Calculated properties

formula & symmetry & theory & result \\
\hline
trigonal Ga$_{3}$Rh$_{2}$Ru & P$\bar{3}$m1 & r2SCAN meta-GGA & formation energy -0.6 eV per atom \\
tetragonal Cs$_{2}$SSb$_{2}$Sc$_{2}$ & I4/mmm & r2SCAN+rVV10 & optical absorption per unit volume of a small spherical particle in water between 400 and 700 nm 13 μm²/μm³; optical absorption per unit volume of a small spherical particle in water between 700 and 1350 nm 4.1 μm²/μm³ \\
YCCl & C2/m & r2SCAN meta-GGA & mean atomic volume 21 A^3/atom \\
Rh3Pd5 & I-4m2 & BEEF-vdW & near-Fermi-level density of states (DOS, window half-width ≈ 0.2 eV) 2.123 states/eV per atom \\